[PBEsol] SrVF6 (R-3m, no. 166): volume of the conventional unit cell (hexagonal axes) = 302.0 Å³, number of atoms in the cell = 24
[r²SCAN] Cd2Bi2O7 (C2/m, no. 12): volume of the conventional unit cell (Z = 2) = 364.2 Å³
[PET-OMat-S (machine-learned potential)] Co3PdNi (R3m, no. 160): volume of the conventional unit cell (hexagonal axes, 15 atoms) = 178.5 Å³
[PBE+D3(BJ)] Au (Im-3m, no. 229): volume of the conventional unit cell (2 atoms) = 35.06 Å³, volume per atom = 17.53 Å³
[PBEsol] InAlGa2As3Sb (Cm, no. 8): volume of the conventional unit cell = 409.1 Å³, number of atoms in the cell = 16
[r²SCAN] CaCO3-IIIb (P-1, no. 2): volume of the conventional unit cell (20 atoms) = 233.4 Å³
[r2SCAN+U] Ga2Cr3O8 (R-3m, no. 166): volume of the conventional unit cell (hexagonal axes, 39 atoms) = 406.0 Å³
[r²SCAN] W2Mo4RuRh (Pmmm, no. 47): volume of the conventional unit cell (Z = 1) = 122.4 Å³
[MACE-MPA-0 (machine-learned potential)] Sr3CaBi6 (C2): volume of the conventional unit cell = 721.1 Å³, number of atoms in the cell = 20, volume per atom = 36.05 Å³
[MS2] half-Heusler TiPdGe: volume of the conventional unit cell = 205.0 Å³, number of formula units Z = 4
[HSE06] Rh2Pt4In5Sn3 (Pm, no. 6): volume of the conventional unit cell = 290.3 Å³, number of formula units Z = 1
[r2SCAN+rVV10] Ba3AlO3NH2 (Pnma, no. 62): volume of the conventional unit cell (Z = 4) = 645.2 Å³, volume per atom = 16.13 Å³
[SevenNet-0 (machine-learned potential)] PbHg3STe3 (R3m, no. 160): volume of the conventional unit cell (hexagonal axes) = 880.9 Å³, number of formula units Z = 3
[LDA] Pb2NbO2(SeO3)2Cl (P21, no. 4): volume of the conventional unit cell (Z = 2) = 435.1 Å³
[PBEsol] NbRhSn half-Heusler: volume of the conventional unit cell = 230.6 Å³, number of formula units Z = 4
[r²SCAN] Ba3PtIn3Sn2 (P-62m): volume of the conventional unit cell (Z = 1) = 279.0 Å³